Simulation summary

- Cd3HgZn4Se8 in R3m: DFT (PBEsol) volume 25.3 Å³/atom
- Sb4Te3 in R-3m, at 1.5 GPa: rVV10 volume 32.6 Å³/atom
- W2MnPtNi2 in P4mm, no. 99: PET-OMat-S (machine-learned potential) volume 13.3 Å³/atom
- WPt12 in Im-3, no. 204: DFT (r2SCAN) volume 15.8 Å³/atom
- GdPa2O6 in Immm: DFT (r2SCAN) volume 13.3 Å³/atom
- HgZnTe2 in I-42d, at 3 GPa: DFT-LDA volume 28.6 Å³/atom
- Ir4Mn in C2/m, no. 12: PET-OMat-S (machine-learned potential) volume 14.1 Å³/atom
- VFe2Ni in P4/mmm, no. 123, at 2.5 GPa: PET-OMat-S (machine-learned potential) volume 11.2 Å³/atom
- NiRh3O8 in Pmmm, no. 47: DFT (r2SCAN) volume 10.0 Å³/atom
- In2Ga2P2SbAs in P2, no. 3: revPBE0 volume 26.0 Å³/atom
- In2Te in C2/m, no. 12, -3% biaxial strain parallel to (001): DFT (PBEsol) volume 28.4 Å³/atom
- Y3Pt2Au in P4/mmm, no. 123: DFT (r2SCAN) volume 21.8 Å³/atom
- Ru2NiAl3 in P-3m1, no. 164: SevenNet-0 (machine-learned potential) volume 13.2 Å³/atom
- TcHBrCl6 in P1, no. 1: r2SCAN+rVV10 volume 26.1 Å³/atom
- InAlTe3 in Cc: r2SCAN+rVV10 volume 34.0 Å³/atom
- MgHf2Pd9 in P4/mmm: DFT (r2SCAN) volume 15.6 Å³/atom